DFT results

MnCo2B4 [Immm] was studied in r²SCAN, where its density equals 6.69 g/cm³, its cohesive energy equals 5.63 eV/atom and its states at Fermi level equals 0.301 per eV per atom. Within r²SCAN, GdCuO<sub>2</sub> [I4<sub>1</sub>/amd] is found to have a density of 6.89 g/cm³, an energy above competing phases of 111 meV/atom and a cohesive energy of 5.81 eV/atom. Within r²SCAN, Nb<sub>6</sub>Sn<sub>5</sub> [Immm] is found to have a density of 8.64 g/cm³. Experimentally, Nb6Sn5 (Immm) has a density of 8.6 g/cm³. In<sub>2</sub>SbTe<sub>4</sub> [R-3m] was studied in rVV10, where its density equals 6.14 g/cm³, its energy above competing phases equals 34 meV/atom and its states at Fermi level equals 0.32 per eV per atom. Within r²SCAN, TaRe<sub>2</sub>C [I4/mmm] is found to have a density of 17.79 g/cm³, an energy above competing phases of 125 meV/atom, a cohesive energy of 7.92 eV/atom and a states at Fermi level of 0.51 per eV per atom. KLi3Ti2F12 [R-3c] was studied in r²SCAN, where its density equals 2.28 g/cm³, its energy above competing phases equals 28 meV/atom and its cohesive energy equals 4.90 eV/atom. SrSnP<sub>2</sub> [P2<sub>1</sub>2<sub>1</sub>2<sub>1</sub>] was studied in r²SCAN+rVV10, where its density equals 4.15 g/cm³, its energy above competing phases equals 55 meV/atom and its cohesive energy equals 3.83 eV/atom. Within r²SCAN, ordered MgBiS<sub>2</sub>Br<sub>0.5</sub>Cl<sub>0.5</sub> [Cm] is found to have a density of 5.004 g/cm³, a mean distance to the nearest neighbour of 2.578 Å, a lattice constant a of 12.65 Å, a lattice constant b of 3.897 Å, a lattice constant c of 9.565 Å and a β of the conventional cell of 90.84 °. Within r²SCAN, Co<sub>2</sub>Pt [Pnma] is found to have a density of 13.82 g/cm³, an energy above competing phases of 41 meV/atom, a cohesive energy of 5.13 eV/atom and a states at Fermi level of 0.74 per eV per atom. Within r²SCAN, SrLaMnSbO<sub>6</sub> [Pc] is found to have a density of 6.28 g/cm³, an energy above competing phases of 32 meV/atom and a cohesive energy of 5.50 eV/atom. Sn<sub>3</sub>O<sub>5</sub>Te [P-1] was studied in r²SCAN+rVV10, where its density equals 6.53 g/cm³, its energy above competing phases equals 43 meV/atom, its cohesive energy equals 4.63 eV/atom and its states at Fermi level equals 0.06 per eV per atom. iron monoselenide (FeSe) [P4/nmm] was studied in r²SCAN, where its density equals 5.02 g/cm³, its energy above competing phases equals -25 meV/atom and its cohesive energy equals 4.01 eV/atom. When it is measured, the density is 6.7 g/cm³ (300 K) and the cohesive energy is 707 kJ/mol (heats of formation). rhodium orthovanadate (RhVO<sub>4</sub>) [I4<sub>1</sub>md] was studied in r²SCAN+U, where its density equals 5.95 g/cm³ and its energy above competing phases equals 20 meV/atom. Within r²SCAN, MgNiSi<sub>2</sub> [P2<sub>1</sub>/m] is found to have a density of 3.92 g/cm³, an energy above competing phases of 35 meV/atom, a cohesive energy of 4.23 eV/atom and a states at Fermi level of 0.28 per eV per atom. Within r²SCANh, Ag<sub>16</sub>InB<sub>15</sub>Se<sub>32</sub> [I-4] is found to have a density of 6.03 g/cm³ and an energy above competing phases of 55 meV/atom. Within r²SCAN, SrLa3SbSe4 [C2/m] is found to have a density of 5.44 g/cm³, an energy above competing phases of 94 meV/atom, a cohesive energy of 5.00 eV/atom and a states at Fermi level of 0.10 per eV per atom. CaPt<sub>2</sub>Zn<sub>4</sub> [P4<sub>2</sub>/mnm] was studied in r²SCAN, where its density equals 9.69 g/cm³, its energy above competing phases equals -9 meV/atom, its cohesive energy equals 3.41 eV/atom and its states at Fermi level equals 0.29 per eV per atom. Within r²SCAN, digallium trisulfide (Ga<sub>2</sub>S<sub>3</sub>) [C222<sub>1</sub>] is found to have a density of 3.63 g/cm³, an energy above competing phases of 18 meV/atom and a cohesive energy of 3.68 eV/atom. Experimentally, Ga2S3 (Cc) has a cohesive energy of 3.92 eV per atom (heats of formation). Experimentally, Ga2S3 (hexagonal) has a density of 3.7 g/cm³. Within GGA-PBEsol, Y<sub>4</sub>Cu<sub>4</sub>O<sub>4</sub>SSe<sub>3</sub> [P4mm] is found to have a density of 6.293 g/cm³, a mean distance to the nearest neighbour of 2.309 Å, a lattice constant a of 5.418 Å, a lattice constant c of 8.475 Å and a mean distance from the Y site to its 4 nearest neighbours of 2.218 Å. Within r²SCAN+rVV10, NaCaCl3 [R-3] is found to have a density of 2.18 g/cm³, an energy above competing phases of 12 meV/atom and a cohesive energy of 3.99 eV/atom. Within a learned potential, a-Si–Ti–O–N (33.3 at.% Si, 2.5 at.% Ti, 49.4 at.% O and 14.8 at.% N) is found to have a density of 2.503 g/cm³, a number density of 73.44 atoms/nm³ and a mean coordination of the cations of 4.031. ZrGeSi2Te6 [R3] was studied in optB88-vdW, where its density equals 5.24 g/cm³ and its energy above competing phases equals 6 meV/atom. C4H8Cl3MnN [Cmc21] was studied in r²SCAN+rVV10, where its density equals 1.94 g/cm³. LaMnN<sub>3</sub> [C2/m] was studied in r²SCAN, where its density equals 5.52 g/cm³, its energy above competing phases equals 80 meV/atom and its cohesive energy equals 5.15 eV/atom.